First-principles data

HSE predicts that Ba<sub>2</sub>CaRuS<sub>6</sub> (I4/m, tetragonal) has a cell volume of 477.1 Å³ and a number of atoms in the cell of 20.
GGA-PBE gives half-Heusler LuPtBi (F-43m) a unit-cell volume of 298.1 Å³ and a number of formula units Z of 4.
r²SCAN predicts that Co<sub>2</sub>Sc<sub>6</sub>Si (Immm, orthorhombic) has a unit cell volume of 684.4 Å³ and a number of atoms in the cell of 36.
r²SCAN gives Mg<sub>6</sub>Pt<sub>5</sub>Rh (Cmmm, orthorhombic) a unit cell volume (24 atoms) of 366.5 Å³.
rev-vdW-DF2 predicts that Ga<sub>5</sub>In<sub>3</sub>S<sub>2</sub>Se<sub>6</sub> (P3m1, trigonal) has a volume of the conventional unit cell (16 atoms) of 415.9 Å³.
PBE+D3(BJ) gives BInNP (P3m1, trigonal) a cell volume V of 64.14 Å³ and a number of formula units Z of 1.
GGA-PBEsol predicts that Ag7Cu3 (C2/m) has a unit cell volume (Z = 2) of 301.8 Å³ and a volume per atom of 15.09 Å³.
r²SCAN gives CaIr<sub>2</sub>Ta<sub>2</sub> (I4/mmm, tetragonal) a volume of the unit cell of 205.6 Å³ and a number of formula units Z of 2.
r2SCAN+rVV10 gives KPt<sub>2</sub> (P6/mmm, hexagonal) a conventional cell volume of 77.43 Å³ and a number of atoms in the cell of 3.
r2SCAN+rVV10 gives tantalum trisulfide (C2/m, monoclinic) a unit cell volume of 942.2 Å³ and a number of atoms in the cell of 48.
GGA-PBE gives AlS<sub>3</sub>Y (R-3c, rhombohedral) a volume of the unit cell (hexagonal axes, Z = 6) of 589.9 Å³ and a volume per atom of 19.66 Å³.
r2SCAN+rVV10 predicts that C<sub>16</sub>H<sub>22</sub>O<sub>2</sub> (P-1, triclinic) has a conventional cell volume (Z = 2) of 658.4 Å³.
MACE-MPA-0 (machine-learned potential) predicts that Cu<sub>2</sub>Ta (Fmmm, orthorhombic) has a cell volume V of 168.7 Å³ and a number of atoms in the cell of 12.
PET-OMat-S (machine-learned potential) gives Mo<sub>3</sub>Ta<sub>2</sub>V<sub>3</sub> (Pmm2, orthorhombic) a volume of the conventional unit cell of 124.1 Å³ and a number of atoms in the cell of 8.
r²SCAN gives Sc2GaN3 (P3m1) a cell volume of 889.2 Å³ and a number of formula units Z of 13.
MACE-MPA-0 (machine-learned potential) predicts that BiGaO<sub>6</sub>Zn<sub>2</sub> (R3, rhombohedral) has a cell volume V (hexagonal axes, 30 atoms) of 346.7 Å³.
r²SCAN gives sodium indate (R-3m, rhombohedral) a conventional cell volume (hexagonal axes, Z = 3) of 148.4 Å³.
r²SCAN gives As<sub>2</sub>Be (C2/c, monoclinic) a unit cell volume (48 atoms) of 906.7 Å³.
HISS predicts that CaCu<sub>2</sub>GeTi (I-4m2, tetragonal) has a cell volume (Z = 2) of 178.2 Å³.
GGA-PBE gives cubic nickel diselenide a unit-cell volume (Z = 4) of 209.6 Å³.
optB88-vdW predicts that PbPtS<sub>4</sub> (P-3m1, trigonal) has a volume of the conventional unit cell of 129.7 Å³, a number of atoms in the cell of 6 and a volume per atom of 21.61 Å³.
SevenNet-l3i5 (machine-learned potential) predicts that O<sub>6</sub>PtSeSr<sub>2</sub> (C2/m, monoclinic) has a unit cell volume of 307.3 Å³ and a number of formula units Z of 2.
HSE predicts that YFeZn5 (P4/mmm) (remark: not the ground state) has a unit cell volume of 130.5 Å³ and a number of atoms in the cell of 7.
MACE-MPA-0 (machine-learned potential) predicts that Ca<sub>2</sub>GeMg<sub>2</sub>Si (Cm, monoclinic) has a volume of the unit cell (48 atoms) of 1109 Å³.